DFT results

Compound & Space group & Method & Result \\
\hline
CdHg2Zn5Te8 & Pm & PET-OMat-S (machine-learned potential) & volume of the unit cell (16 atoms) 513.7 Å³ \\
Ta3Ni4 & I4/mmm, no. 139 & r²SCAN & volume of the unit cell (Z = 2) 191.4 Å³ \\